DFT results

Formula	Symmetry	System	Method	Remark	Result
Nb2NiRuSn2	I-42d	C on Sn's site	hybrid DFT (HSE06)	-	trap level E_t − E_v (4+/3+) 0.19 eV; trap depth E_c − E_t (4+/3+) 0.38 eV
Bi2Mg2Ba	P-3m1	Bi vacancy	r2SCAN+rVV10 with HSE06 band edges	further charges may be stable	trap level E_t − E_v (+/0) 1.12 eV; trap depth E_c − E_t (+/0) 0.00 eV
zinc-blende BN	-	Be incorporated on the B sublattice adjacent to Be incorporated on the B sublattice	DFT (r2SCAN)	-	trap level E_t − E_v (−/2−) 1.02 eV
beta-Ga2O3	-	Ca incorporated on the Ga sublattice adjacent to Ge incorporated on the Ga sublattice	PBE0	-	trap level E_t − E_v (+/0) 0.88 eV
low quartz (SiO2)	-	Hf incorporated on the Si sublattice adjacent to the Si vacancy	PBE0	the host may rearrange around Hf_Si–v_Si(-1); Hf_Si–v_Si can rearrange into a lower defect	trap level E_t − E_v (0/−) 2.84 eV
Ag2O3	Fdd2	interstitial Li atom	hybrid DFT (HSE06)	-	trap level E_t − E_v (+/0) 1.68 eV; trap depth E_c − E_t (+/0) 0.07 eV
A-type La2O3	-	O self-interstitial	DFT (r2SCAN)	the host may rearrange around O_i(+2)	trap level E_t − E_v (2+/0) 0.03 eV
ZnMg2P2	P3m1	interstitial H atom	DD-RSH-CAM	-	trap level E_t − E_v (+/−) 1.14 eV; trap depth E_c − E_t (+/−) 0.63 eV